formula, space group, case, method, result
CaCdCu4O6, Pmm2, ε_biax = +3% in the (100) plane, r2SCAN+SOC, density of states N(E) averaged over approximately EF ± 0.4 eV 0.294 states/eV per atom; E_strain 7.262 meV per atom; mean biaxial stress (tension positive) 3.181 GPa
Zn3Al5, R-3m, -, r2SCAN+D3(BJ), density of states N(E) averaged over approximately EF ± 0.4 eV 0.348 states/eV per atom
HfTi5Zr2O2, I4/mmm, -, HSE06, density of states N(E) averaged over approximately EF ± 0.4 eV 0.539 states/eV per atom
ScAuSn, P-62m, -, HSE06, density of states N(E) averaged over approximately EF ± 0.4 eV 0.330 states/eV per atom